Q: What does DFT-r2SCAN give for CsMnSb [P4/nmm, #129]?
A: The total magnetic moment is 0.00 μB/formula unit.